- Ag2Mn2TaS6 [C2/m]: r²SCAN occupied S 3p band centre relative to EF -3.56 eV